With PET-MAD-S 1.6 (machine-learned potential), we obtain for YAu3Ge (P4mm, #99) a volume of the unit cell (Z = 1) of 100.9 Å³ and a volume per atom of 20.17 Å³.
Calculations on ScNiSi3 (Cmmm, #65) with PBE yield a volume of the unit cell of 305.4 Å³, a number of formula units Z of 4 and a volume per atom of 15.27 Å³.
With r2SCAN, we obtain for TaW2Mo (Pm, #6) a volume of the unit cell (4 atoms) of 65.04 Å³.
Calculations on HfMoO5 (Pmc21, #26) with MACE-MPA-0 (machine-learned potential) yield a volume of the unit cell of 256.6 Å³, a number of atoms in the cell of 14 and a volume per atom of 18.33 Å³.
Calculations on AgPd3Au2Sn8 (Pm, #6) with HSE06 yield a volume of the unit cell (14 atoms) of 313.9 Å³.
With MACE-MPA-0+D3(BJ) (machine-learned potential), we obtain for Ba2CaS3 (P-3m1, #164) a volume of the unit cell (6 atoms) of 174.8 Å³.
With MACE-MPA-0 (machine-learned potential), we obtain for K2MgSiS4 (I-42m, #121) a volume of the unit cell of 388.0 Å³ and a number of atoms in the cell of 16.
Calculations on Ba2Ir3Pt (C2/m, #12) with r2SCAN yield a volume of the unit cell of 493.6 Å³ and a number of formula units Z of 4.
With r2SCAN, we obtain for CeNi2 (Fd-3m) a volume of the unit cell (24 atoms) of 361.2 Å³.
With EAM (force field), we obtain for FePd3 (Pmmm, #47) a volume of the unit cell (4 atoms) of 56.02 Å³.
Calculations on Sm3Ni6Ga2 (Im-3m, #229) with PBE yield a volume of the unit cell of 724.2 Å³ and a number of formula units Z of 4.
Calculations on K2TiTeO6 (Amm2) with SevenNet-0 (machine-learned potential) yield a volume of the unit cell of 258.4 Å³ and a number of atoms in the cell of 20.
Calculations on La2Rh (Fm-3m, #225) with PET-OMat-S (machine-learned potential) yield a volume of the unit cell of 358.1 Å³ and a number of atoms in the cell of 12.
With PET-OMat-S (machine-learned potential), we obtain for AlCu (P-6m2, #187) a volume of the unit cell (2 atoms) of 27.07 Å³.
Calculations on Pb2Sn2STe3 (C2/m, #12) with vdW-DF3-opt1 yield a volume of the unit cell of 491.1 Å³ and a number of atoms in the cell of 16.
With PET-OMat-S (machine-learned potential), we obtain for cubic BaFeO3 a volume of the unit cell (Z = 1) of 65.30 Å³.